DFT results

[MACE-MPA-0 (machine-learned potential)] Mo4Ta3Nb2 (P-3m1): unit cell volume (9 atoms) = 152.8 Å³